## AgInTe2 (I-42d)
PBE0 results
volume of the unit cell (16 atoms): 545.9 Å³
volume per atom: 34.12 Å³

## Ni12AlBi3 (P4/mmm)
r²SCAN results
volume of the unit cell (16 atoms): 206.5 Å³

## Li8SiO6 (P6_3cm)
MACE-MPA-0 (machine-learned potential) results
volume of the unit cell: 281.3 Å³
number of atoms in the cell: 30

## Li2B3N3Te (P321)
r2SCAN+rVV10 results
volume of the unit cell: 127.0 Å³
number of atoms in the cell: 9
volume per atom: 14.11 Å³

## In4AlAsSb4 (P4mm)
PET-OMAD-S (machine-learned potential) results
volume of the unit cell: 263.5 Å³
number of atoms in the cell: 10

## VMoC2 (R-3m)
PET-OMAD-S (machine-learned potential) results
volume of the unit cell (hexagonal axes): 113.6 Å³
number of formula units Z: 3
volume per atom: 9.464 Å³

## Ti2SnC MAX phase (P6_3/mmc)
r2SCANh results
volume of the unit cell (Z = 2): 118.2 Å³

## VFeCoGa (F-43m)
SevenNet-l3i5 (machine-learned potential) results
volume of the unit cell (Z = 4): 189.5 Å³

## RbTaOI2Br2 (C2)
LDA results
volume of the unit cell: 399.3 Å³
number of formula units Z: 2
volume per atom: 28.52 Å³

## Al2MnCu (P4/mmm)
PET-OMat-S (machine-learned potential) results
volume of the unit cell: 52.83 Å³
number of atoms in the cell: 4

## FePd (I4_1/amd)
OFR2 results
volume of the unit cell (8 atoms): 106.8 Å³

## SnPbSTe (R3m)
rev-vdW-DF2 results
volume of the unit cell (hexagonal axes): 452.2 Å³
number of atoms in the cell: 12

## LuTaO4 (Cmmm)
PBEsol results
volume of the unit cell (12 atoms): 153.1 Å³

## Nb2HgZn2Al2Si2 (P2_1/m)
r²SCAN results
volume of the unit cell (72 atoms): 1179 Å³

## KLa2NbO6 (C2/m)
r²SCAN results
volume of the unit cell: 631.6 Å³
number of atoms in the cell: 40

## WMo3P6SbAs (Cm)
GAM results
volume of the unit cell: 357.5 Å³
number of atoms in the cell: 24